Calculated properties

formula; space group; method; result
Sn2RhIr3Ti2; C222; r²SCAN+SOC; volume of the unit cell (Z = 2) 250.8 Å³
Mn4Fe3; P6/mmm; DFT (r2SCAN); "conventional cell volume 91.98 Å³; number of atoms in the cell 7"
CaGeSe2; R-3m; WC; conventional cell volume (hexagonal axes, Z = 3) 285.5 Å³
CaLiAs; P6_3mc; r²SCAN+rVV10; unit cell volume (24 atoms) 483.4 Å³
Ga2Pd2ScLa; P-3m1; r²SCAN+rVV10; "volume of the conventional unit cell 118.9 Å³; number of atoms in the cell 6"
As2Te5; C2/m; rev-vdW-DF2; "cell volume V 429.2 Å³; number of formula units Z 2"
In2Se; P-3m1; PET-OMAD-S (machine-learned potential); "volume of the unit cell (Z = 1) 79.81 Å³; volume per atom 26.60 Å³"
In5N3Sb2; R-3m; hybrid DFT (HSE06); "cell volume (hexagonal axes, Z = 3) 552.6 Å³; volume per atom 18.42 Å³"
Al2TeSe2; Cc; r²SCAN+rVV10; unit cell volume (Z = 4) 537.2 Å³
Bi4Rh4TiHf3; P-43m; DFT-PBEsol; "unit cell volume 250.9 Å³; number of formula units Z 1"
BeHg2ZnTe4; P-4m2; PET-MAD-S 1.6+D3(BJ) (machine-learned potential); "cell volume V (8 atoms) 236.6 Å³; volume per atom 29.57 Å³"
Al2CuSe3I; Cm; r²SCAN+rVV10; unit cell volume (14 atoms) 348.7 Å³
AlIn5P6; Pm; DFT-PBE; volume of the conventional unit cell (Z = 1) 304.8 Å³
Ga2LaLi3; C2/m; r²SCAN+rVV10; "conventional cell volume 471.1 Å³; number of formula units Z 4"
CuGaSeS; Cc; DFT-PBEsol; volume of the unit cell (Z = 4) 317.3 Å³
Hf2SnBaO6; P4/mmm; MACE-MPA-0 (machine-learned potential); unit-cell volume (10 atoms) 145.7 Å³
Ge5S3Se2; R-3m; WC; "conventional cell volume (hexagonal axes) 618.4 Å³; number of formula units Z 3"
Pu2CsCl8; P4/mmm; r²SCAN+rVV10; "cell volume V 355.0 Å³; number of formula units Z 1"
TiAlNS2; P3m1; r²SCAN+rVV10; "conventional cell volume 82.00 Å³; number of atoms in the cell 5; volume per atom 16.40 Å³"
YFrS2; R-3m; PET-MAD-S 1.6+D3(BJ) (machine-learned potential); conventional cell volume (hexagonal axes, Z = 3) 356.3 Å³
MgBa2F6; P-3m1; DFT-PBE; cell volume V (9 atoms) 155.8 Å³
RbZnScN2; P-4m2; DFT-PBE; unit cell volume (5 atoms) 97.34 Å³
SnS2; I-42d; r²SCAN+rVV10; "unit cell volume 324.4 Å³; number of atoms in the cell 12"
Ga4BP5; R3m; r²SCAN+D3(BJ)-ATM; "cell volume (hexagonal axes) 551.0 Å³; number of formula units Z 3; volume per atom 18.37 Å³"